First-principles data

crystal  space group  functional  remark  result
BaCdAsF  P4/nmm  HSE06 + SOC  -  undoped conductivity over relaxation time (900 K) 0.00045 ×10¹⁸ per Ω m s
MgCuAs  P4/nmm  HSE06 + SOC  -  undoped conductivity over relaxation time (a, 300 K) 0.077 ×10¹⁸ per Ω m s; undoped conductivity over relaxation time (a, 600 K) 1.2 ×10¹⁸ per Ω m s; undoped conductivity over relaxation time (a, 900 K) 4.0 ×10¹⁸ per Ω m s; undoped conductivity over relaxation time (c, 300 K) 0.053 ×10¹⁸ per Ω m s; undoped conductivity over relaxation time (c, 600 K) 0.92 ×10¹⁸ per Ω m s; undoped conductivity over relaxation time (c, 900 K) 3.0 ×10¹⁸ per Ω m s
VRuAs  F-43m  r2SCAN + SOC  The undoped crystal's own electrons and holes change the coefficient by 10 μV/K or more up to 10¹⁹ per cm³ at 600 K and up to 10²⁰ at 900 K, and the second set's often at heavier doping and lower temperature too. Those values, of which some even have their sign reversed, hang on the gap, and on giving electrons and holes the same relaxation time. r2SCAN usually makes a gap too narrow. HSE06 gives these bands a gap of 1.08 eV  undoped conductivity over relaxation time (300 K) 0.0012 ×10¹⁸ per Ω m s; undoped conductivity over relaxation time (600 K) 0.23 ×10¹⁸ per Ω m s; undoped conductivity over relaxation time (900 K) 1.8 ×10¹⁸ per Ω m s
α-AuSe  C2/m  HSE06 + SOC  -  undoped conductivity over relaxation time (best conducting, 300 K) 59 ×10¹⁸ per Ω m s; undoped conductivity over relaxation time (best conducting, 600 K) 60 ×10¹⁸ per Ω m s; undoped conductivity over relaxation time (best conducting, 900 K) 64 ×10¹⁸ per Ω m s; undoped conductivity over relaxation time (second, 300 K) 52 ×10¹⁸ per Ω m s; undoped conductivity over relaxation time (second, 600 K) 54 ×10¹⁸ per Ω m s; undoped conductivity over relaxation time (second, 900 K) 58 ×10¹⁸ per Ω m s
BiP5  P2_1/m  r2SCAN + SOC  The undoped crystal's own electrons and holes change the coefficient by 10 μV/K or more up to 10²⁰ per cm³ at 300 K, up to 10²⁰ at 600 K and up to 10²⁰ at 900 K, and the second set's often at heavier doping and lower temperature too. Those values, of which some even have their sign reversed, hang on the overlap, and on giving electrons and holes the same relaxation time. r2SCAN can close a real gap. HSE06 gives these bands no gap  undoped conductivity over relaxation time (best conducting, 300 K) 28 ×10¹⁸ per Ω m s; undoped conductivity over relaxation time (best conducting, 600 K) 35 ×10¹⁸ per Ω m s; undoped conductivity over relaxation time (best conducting, 900 K) 44 ×10¹⁸ per Ω m s; undoped conductivity over relaxation time (second, 300 K) 19 ×10¹⁸ per Ω m s; undoped conductivity over relaxation time (second, 600 K) 21 ×10¹⁸ per Ω m s; undoped conductivity over relaxation time (second, 900 K) 25 ×10¹⁸ per Ω m s
CdZnO2  Pmn21  r2SCAN + SOC  The undoped crystal's own electrons and holes change the coefficient by 10 μV/K or more up to 10¹⁹ per cm³ at 600 K and up to 10²⁰ at 900 K, and the second set's often at heavier doping and lower temperature too. Those values, of which some even have their sign reversed, hang on the gap, and on giving electrons and holes the same relaxation time. r2SCAN usually makes a gap too narrow. HSE06 gives these bands a gap of 1.47 eV  undoped conductivity over relaxation time (300 K) 0.0018 ×10¹⁸ per Ω m s; undoped conductivity over relaxation time (600 K) 0.18 ×10¹⁸ per Ω m s; undoped conductivity over relaxation time (900 K) 0.98 ×10¹⁸ per Ω m s
RuAsP  Pmn2_1  HSE06 + SOC  -  undoped conductivity over relaxation time (600 K) 0.00087 ×10¹⁸ per Ω m s; undoped conductivity over relaxation time (900 K) 0.039 ×10¹⁸ per Ω m s
BaCu2SnS4 (CBTS)  P3_121  HSE06 + SOC  -  undoped conductivity over relaxation time (a, 900 K) 0.00025 ×10¹⁸ per Ω m s; undoped conductivity over relaxation time (c, 900 K) 0.00021 ×10¹⁸ per Ω m s